Computed values

Within r2SCAN+rVV10, AuSbF2 (C2, monoclinic) is found to have a volumetric mass density of 8.46 g/cm3, a ΔE vs. competing phases of 57 meV/atom, an E_coh per atom of 3.72 eV atom⁻¹ and a total density of states (TDOS) at EF of 0.12 per eV per atom.

MnGa2 (P-1, triclinic) was studied in r2SCAN meta-GGA, where its volumetric mass density equals 7.12 g/cm3, its ΔE vs. competing phases equals 84 meV/atom, its E_coh per atom equals 3.07 eV atom⁻¹ and its total density of states (TDOS) at EF equals 0.46 per eV per atom.

amorphous As29Ge10In9Se52 was studied in r2SCAN+rVV10 (remark: a learned potential made the glass), where its specific mass equals 4.68 g/cm3.

Within revTPSS, Mn3Al2B2 (Cmmm, orthorhombic) is found to have a volumetric mass density of 5.76 g/cm3 and a total density of states (TDOS) at EF of 0.42 per eV per atom.

AuRu2O3F6 (Cm, monoclinic) was studied in r2SCAN meta-GGA, where its volumetric mass density equals 5.34 g/cm3.

Within r2SCAN+rVV10, amorphous Ta50Y50 oxide (remark: a learned potential made the glass) is found to have a gravimetric density of 6.903 g/cm3, a modulus of elasticity of 108 GPa, a cation coordination number (mean) of 6.38, an average distance between bonded atoms of 2.165 Å and a formation energy relative to the pure elements of -3.45 eV atom⁻¹.

Within r2SCAN+rVV10, α-CsReO4 (I41/amd) is found to have a volumetric mass density of 5.16 g/cm3, a ΔE vs. competing phases of 16 meV/atom and an E_coh per atom of 5.41 eV atom⁻¹. When CsReO4 (orthorhombic H0_4, Pnma) is measured, the density is 4.99 g/cm³.

Zr2Nb5WFe11 (P-6m2, hexagonal) was studied in r2SCAN meta-GGA, where its volumetric mass density equals 8.71 g/cm3, its ΔE vs. competing phases equals 55 meV/atom, its E_coh per atom equals 5.44 eV atom⁻¹ and its total density of states (TDOS) at EF equals 0.84 per eV per atom.

Within r2SCAN meta-GGA, Rb2N2F (C2/m) is found to have a volumetric mass density of 3.369 g/cm3, an average nearest-neighbour interatomic distance of 2.158 Å, a cell parameter a of 7.314 Å, a unit-cell parameter b of 3.999 Å, a unit-cell parameter c of 7.941 Å and an angle between the a and c axes of the conventional cell of 112.3 deg.

NbO2 (P21/c) (no spin) was studied in r2SCAN meta-GGA, where its volumetric mass density equals 5.90 g/cm3 and its E_coh per atom equals 6.83 eV atom⁻¹. In the lab, NbO2 (tetragonal, I41/a) shows a density of 5.9 g/cm³ (theoretical density) and a cohesive energy of 6.9272 eV per atom (0 K).

KLiSi10O21 (P2/c, monoclinic) was studied in r2SCAN meta-GGA, where its volumetric mass density equals 2.49 g/cm3, its ΔE vs. competing phases equals 39 meV/atom and its E_coh per atom equals 6.22 eV atom⁻¹.

CaGa2N2 (Pnnm, orthorhombic) was studied in r2SCAN meta-GGA, where its volumetric mass density equals 5.11 g/cm3, its ΔE vs. competing phases equals 108 meV/atom and its E_coh per atom equals 4.14 eV atom⁻¹.

amorphous 54TiO2·24.1Ta2O5·21.9Nb2O5 was studied in r2SCAN+rVV10 (remark: a learned potential made the glass), where its specific mass equals 5.38 g/cm3.

RbB6 (Pm-3m) was studied in r2SCAN meta-GGA, where its volumetric mass density equals 3.22 g/cm3, its ΔE vs. competing phases equals -9 meV/atom, its E_coh per atom equals 5.42 eV atom⁻¹ and its total density of states (TDOS) at EF equals 0.19 per eV per atom.

Within r2SCAN meta-GGA, Ca3Ni4Sn4 (I-43m) is found to have a volumetric mass density of 5.99 g/cm3.

Co3Rh (C2/m, monoclinic) was studied in r2SCAN meta-GGA, where its volumetric mass density equals 9.80 g/cm3, its E_coh per atom equals 4.89 eV atom⁻¹ and its total density of states (TDOS) at EF equals 0.72 per eV per atom.

Within r2SCAN meta-GGA, TaVW (Imma) is found to have a volumetric mass density of 14.31 g/cm3, a ΔE vs. competing phases of 12 meV/atom, an E_coh per atom of 7.01 eV atom⁻¹ and a total density of states (TDOS) at EF of 0.44 per eV per atom.

Within r2SCAN+U, MgW4O12 (P-42m, tetragonal) is found to have a volumetric mass density of 7.40 g/cm3.